Calculated properties

Task: estimate the r2SCAN meta-GGA result for rock-salt titanium carbide in Fm-3m, cubic.
Answer: calculated density 4.91 g/cc, energy above the lowest-energy combination of other phases -48 meV/atom, cohesion energy 7.13 eV per atom and N(E_F) 0.12 per eV per atom
In the lab, TiC (Fm-3m) shows a density of 4.93 g/cm³ (face-centred cubic, 298 K) and a cohesive energy of 7.1 eV per atom (cubic, atomization energy from thermochemical data at 298 K).